Computed values

| Crystal | Space group | Theory | Formation energy from the elements [eV/atom] |
|---|---|---|---|
| InGaAl4Bi4P2 | Cm, #8 | GGA-PBEsol | -0.01 |
| NbRhGa | P63/mmc | r²SCAN | -0.63 |